First-principles data

Compound	Space group	Method	Remark	Result
Ca2 In2 S4 Se1	No. 164	r2SCAN+rVV10	-	conventional cell volume (Z = 1) 230.2 Å³
In8 Ni1 Sc2	No. 123	DFT (r2SCAN)	-	conventional cell volume (11 atoms) 238.5 Å³
Sn5CdTeSe5	Cm	DFT-PBEsol	-	conventional cell volume (Z = 2) 633.6 Å³; volume per atom 26.40 Å³
Al1 In1 K2 Sb2	No. 8	PET-MAD-S 1.6 (machine-learned potential)	-	conventional cell volume (12 atoms) 415.7 Å³
F4 Ir1 O2 Rb2	No. 12	DFT (r2SCAN)	-	conventional cell volume 295.2 Å³; number of formula units Z 2; volume per atom 16.40 Å³
barium telluride (BaTe)	No. 216	DFT (r2SCAN)	-	conventional cell volume (8 atoms) 479.0 Å³; volume per atom 59.88 Å³
As1 B2 P1	No. 26	GFN1-xTB (tight binding)	-	conventional cell volume (Z = 2) 100.2 Å³; volume per atom 12.53 Å³
B1 K1 N2 Na2	No. 139	MS1	-	conventional cell volume 183.7 Å³; number of atoms in the cell 12; volume per atom 15.31 Å³
C1 Hf1 Nb1 Si1	No. 123	DFT-PBE	-	conventional cell volume 60.38 Å³; number of formula units Z 1
ScIrAl	P-62m	DFT (r2SCAN)	-	conventional cell volume 153.6 Å³; number of formula units Z 3; volume per atom 17.06 Å³
Mo1 Re1 Te4	No. 187	DFT (LDA)	-	conventional cell volume (6 atoms) 142.4 Å³; volume per atom 23.74 Å³
Ca1 F6 Mn1	No. 148	HISS	-	conventional cell volume (hexagonal axes, Z = 3) 377.1 Å³
Hf1 O9 Pb3 Ti2	No. 99	r2SCAN+rVV10	doubtful: it relaxed to a cell whose proportions differ from the given one's by over 8%	conventional cell volume 195.6 Å³; number of atoms in the cell 15
B11 Ba4 F1 O20	No. 36	DFT (r2SCAN)	-	conventional cell volume (144 atoms) 1748 Å³
Cu1 Ir1 Sn1 Ti1	No. 216	DFT (r2SCAN)	-	conventional cell volume (Z = 4) 248.2 Å³
B2 Cr2 O5	No. 65	r2SCAN+U	-	conventional cell volume (36 atoms) 688.3 Å³; volume per atom 19.12 Å³
Ba1 Se3 Si1	No. 12	DFT (r2SCAN)	-	conventional cell volume 583.7 Å³; number of atoms in the cell 20; volume per atom 29.18 Å³
InAlSe2	C2/c	DFT-PBEsol	-	conventional cell volume 401.8 Å³; number of formula units Z 4
NaLi2TaO4	C2/m	DFT (LDA)	-	conventional cell volume (16 atoms) 161.3 Å³; volume per atom 10.08 Å³
Al3 Au2 Sc3 Zn1	No. 8	MACE-MPA-0 (machine-learned potential)	-	conventional cell volume 330.8 Å³; number of atoms in the cell 18
ZrSeTe	P21/m	rev-vdW-DF2	-	conventional cell volume (Z = 2) 167.8 Å³
Y7C2Bi3	Cmmm	r2SCAN+rVV10	-	conventional cell volume 591.1 Å³; number of formula units Z 2; volume per atom 24.63 Å³
Cu1 O1 Pm1 Se1	No. 129	DFT (r2SCAN)	-	conventional cell volume 137.7 Å³; number of formula units Z 2
FeOsRhGe	F-43m	HISS	-	conventional cell volume 213.9 Å³; number of atoms in the cell 16
Al6 Cu1 Ni2 Pt3	No. 65	DFT (r2SCAN)	-	conventional cell volume 320.9 Å³; number of atoms in the cell 24; volume per atom 13.37 Å³
Au1 In1 Sn2	No. 139	mBEEF	-	conventional cell volume 187.0 Å³; number of formula units Z 2
Al3 Ga1 N3 P1	No. 38	AM05	-	conventional cell volume (Z = 2) 203.8 Å³
1T-niobium ditelluride	-	r2SCAN+rVV10	-	conventional cell volume 81.63 Å³; number of formula units Z 1
Ba4 La1 Sb1 Se4	No. 87	r2SCANh	-	conventional cell volume (20 atoms) 729.2 Å³
Ca1 Mg5 N4	No. 5	DFT (r2SCAN)	-	conventional cell volume 258.0 Å³; number of formula units Z 2
Ga1 In2 N5 Sc2	No. 160	PET-OMat-S+D3(BJ) (machine-learned potential)	-	conventional cell volume (hexagonal axes) 344.5 Å³; number of formula units Z 3; volume per atom 11.48 Å³
N1 Ti1 Zn1 Zr1	No. 10	hybrid DFT (HSE06)	-	conventional cell volume 117.5 Å³; number of atoms in the cell 8